Computed values

| compound | space group | method | calculated direct gap Eg,dir [eV] |
|---|---|---|---|
| ScPbIO6 | P312 | DFT (LDA) | 1.853 |
| α-Zr2N2S | - | DFT (LDA) | 1.553 |